Calculated properties

CuGa$_{3}$Sb$_{2}$Te$_{2}$ (P-4m2); HSEsol; calculated band gap 0.68 eV
Ba3Ce2O5F2 (I4/mmm); HSE06; calculated band gap 1.49 eV
layered hexagonal MgMoN$_{2}$; r2SCAN; calculated band gap 0.84 eV
BaWF$_{8}$ (P4/nmm); r2SCAN; calculated band gap 3.83 eV
ScSbO$_{4}$ (Cmmm), ε = +1.6% along [010], all other strain components zero; PBEsol; calculated band gap 1.52 eV
ScZr$_{3}$ (Pmm2); r2SCAN; calculated band gap 0.00 eV
Sc4IrSb (P21/m); r2SCAN; calculated band gap 0.00 eV
K$_{3}$Dy(AsO$_{4}$)$_{2}$ (P-3m1); HSE06 (remark: 4f levels left out); calculated band gap 5.76 eV
Cs$_{2}$AgBiBr$_{6}$ (Fm-3m), under biaxial strain of +2.4% in the (001) plane; PBEsol; calculated band gap 1.00 eV [experiment: unstrained Cs2AgBiBr6 (double perovskite, Fm-3m): band gap 1.95 eV (single crystal, indirect)]
CaZn$_{2}$Ga (R-3m); r2SCAN; calculated band gap 0.00 eV
ZrV$_{3}$Co$_{2}$ (Fmm2); HSE06; calculated band gap 0.00 eV
CrUS$_{3}$ (Pnma); r2SCAN; calculated band gap 0.00 eV
RhGeTe (P21); HSE06; calculated band gap 0.42 eV
NaLaS$_{2}$ (I4$_{1}$/amd); DD-r²SCANH with spin-orbit coupling; calculated band gap 3.87 eV
BiGaO$_{3}$ (Cm); HSE06; calculated band gap 3.17 eV
CaPd$_{2}$Al (R-3m); r2SCAN; calculated band gap 0.00 eV
MgZnO$_{2}$ (Cmmm), under 3 GPa pressure; HSE06; calculated band gap 3.83 eV [experiment: Mg0.5Zn0.5O (alloy): band gap 4.5 eV (film)]
IrPd2Pt (P4mm); r2SCAN; calculated band gap 0.00 eV
KInUCl6 (P-31c); HSE06; calculated band gap 2.93 eV
ZrTiSe$_{2}$Te$_{2}$ (P3m1), ε_[11-20] = +0.5%, uniaxial; HSE06+D3(BJ); calculated band gap 0.00 eV
CaAgCu$_{2}$Cl$_{6}$ (P-1); r²SCAN+U; calculated band gap 0.39 eV
C$_{4}$H$_{9}$NO$_{3}$ (P2$_{1}$2$_{1}$2$_{1}$); HSE06; calculated band gap 7.00 eV
marcasite-type FeSe2 (Pnnm); B3LYP; calculated band gap 2.38 eV [experiment: band gap 1.0 eV (orthorhombic)]
NaLa2(CO3)3F (P-6m2); HSE06; calculated band gap 6.01 eV
Na$_{7}$La$_{8}$NS$_{14}$ (Cm); HSE06; calculated band gap 3.13 eV
Fe$_{2}$Pt$_{5}$Ni$_{3}$ (C2/m), ε_[010] = +2%, uniaxial; BEEF-vdW; calculated band gap 0.00 eV
LuCoGe3 (I4mm); PBEsol; calculated band gap 0.00 eV
Gd3GaO6 (Cmc21); HSE06; calculated band gap 5.28 eV
Ba$_{2}$SrAs$_{2}$ (P-3m1); PBEsol; calculated band gap 0.29 eV
CuCoSnS$_{4}$ (Imma); HSE06; calculated band gap 1.39 eV
CCl$_{4}$ (C2/c), under 8 GPa pressure; RS-DDH; calculated band gap 6.62 eV
CaRhO$_{3}$ (P6$_{3}$22); r2SCAN; calculated band gap 0.00 eV